Calculated properties

According to r²SCAN+U, triclinic Ra₂V₃HP₆O₂₂ in P1̄, #2 has a principal component of the electric field gradient at the radium site of 20.3 ×10²¹ V/m², an asymmetry parameter of the electric field gradient at Ra of 0.15, a principal component of the electric field gradient at the hydrogen site of -0.55 ×10²¹ V/m², an asymmetry parameter of the electric field gradient at H of 0.87, a H quadrupolar coupling magnitude of 0.038 MHz and a highest H NQR frequency of 0.037 MHz.
According to r²SCAN+rVV10, monoclinic Cs₄SbBr in C2/c, #15 has a Br 4p PDOS per atom integrated over occupied states of 5.8 and a VBM-referenced center of mass of the occupied Br 4p partial DOS of -4.13 eV.
According to r²SCAN with HSE06 band edges, the point defect v_O in triclinic Mg₂B₂O₅ (Wyckoff position 2i (0.06, 0.86, 0.3)) has a transition level (0/2+) above Ev of 3.02 eV, a transition level (0/2+) below Ec of 4.15 eV, an acceptor ionization energy (−/0) of 5.81 eV, an acceptor level (−/0) below Ec of 1.37 eV, a double acceptor level (2−/−) above Ev of 6.22 eV and a double acceptor level (2−/−) below Ec of 0.96 eV.
According to PBEsol, Ga2InNAs2 in Cm has a V/N of 19.7 Å³ per atom.